Calculated properties

r²SCAN predicts that CaGa4O7 (space group C2/c) has a mean Bader charge (Ca) of 1.64 e, a mean Bader charge (Ga) of 1.95 e and a mean Bader charge (O) of -1.35 e.

r²SCAN gives Ti2CrIr (space group #123) a mean Bader charge (Ti) of 1.27 e, a mean Bader charge (Cr) of -0.78 e and a mean Bader charge (Ir) of -1.75 e.

r²SCAN predicts that GdKP$_4$O$_{12}$ (space group P2$_1$) has a mean Bader charge (K) of 0.89 e, a mean Bader charge (Gd) of 2.37 e, a mean Bader charge (P) of 3.88 e and a mean Bader charge (O) of -1.57 e.

r²SCAN gives Zr$_2$Sc$_6$Y (space group P-6m2) a mean Bader charge (Sc) of 0.52 e and a mean Bader charge (Zr) of -1.21 e.

r²SCAN gives Rb4Ge3B6O17 (space group Cc) a mean Bader charge (Rb) of 0.90 e, a mean Bader charge (Ge) of 2.49 e, a mean Bader charge (B) of 2.42 e and a mean Bader charge (O) of -1.51 e.

r²SCAN predicts that Al$_6$Au$_3$Y$_2$ (space group P-62m) has a mean Bader charge (Y) of 1.79 e and a mean Bader charge (Al) of 1.11 e.

r²SCAN+rVV10 gives Ra$_3$NCl$_3$ (space group C2/m) a mean Bader charge (Ra) of 1.49 e, a mean Bader charge (N) of -1.89 e and a mean Bader charge (Cl) of -0.86 e.

r²SCAN+rVV10 gives dibasic lead sulfate (Pb$_3$O$_6$S) (space group P2$_1$/m) a mean Bader charge (Pb) of 1.38 e, a mean Bader charge (S) of 4.03 e and a mean Bader charge (O) of -1.36 e.

r²SCAN+rVV10 gives FrGdZnPo3 (space group Cmcm) a mean Bader charge (Fr) of 0.76 e, a mean Bader charge (Gd) of 1.69 e, a mean Bader charge (Zn) of 0.41 e and a mean Bader charge (Po) of -0.96 e.

r²SCAN predicts that Cu$_3$Zr$_2$Sc (space group P4/mmm) has a mean Bader charge (Sc) of 1.49 e, a mean Bader charge (Zr) of 1.25 e and a mean Bader charge (Cu) of -1.33 e.

r²SCAN predicts that CrAg$_2$O$_4$ (space group Pnma) has a mean Bader charge (Ag) of 0.81 e, a mean Bader charge (Cr) of 2.14 e and a mean Bader charge (O) of -0.94 e.

r²SCAN predicts that NbPd2Pt9 (space group P4/mmm) has a mean Bader charge (Nb) of 1.77 e, a mean Bader charge (Pd) of 0.15 e and a mean Bader charge (Pt) of -0.23 e.